{"compound": "antifluorite K2Se", "space_group": "Fm-3m", "method": "r2SCAN+rVV10", "pressure coefficient of the highest-frequency mode [cm-1/GPa]": 13.2, "Grüneisen parameter of the highest-frequency mode": 1.90, "lowest mode Grüneisen parameter γi, excluding modes below 50 cm-1": 1.3, "elastic bulk modulus [GPa]": 19}
{"compound": "Al2BiAs", "space_group": "I-42d", "method": "r2SCAN+rVV10", "pressure coefficient of the highest-frequency mode [cm-1/GPa]": 6.6, "Grüneisen parameter of the highest-frequency mode": 1.11, "lowest mode Grüneisen parameter γi, excluding modes below 50 cm-1": -1.3, "elastic bulk modulus [GPa]": 60}
{"compound": "tetragonal Ca2GeSiN4", "space_group": "I-4", "method": "DFT (r2SCAN)", "pressure coefficient of the highest-frequency mode [cm-1/GPa]": 5.2, "Grüneisen parameter of the highest-frequency mode": 0.75, "lowest mode Grüneisen parameter γi, excluding modes below 50 cm-1": -0.18, "elastic bulk modulus [GPa]": 124}
{"compound": "orthorhombic indium(II) sulfide", "space_group": "Pnnm", "method": "DFT (r2SCAN)", "pressure coefficient of the highest-frequency mode [cm-1/GPa]": 0.3, "Grüneisen parameter of the highest-frequency mode": 0.02, "lowest mode Grüneisen parameter γi, excluding modes below 50 cm-1": -0.8, "elastic bulk modulus [GPa]": 20}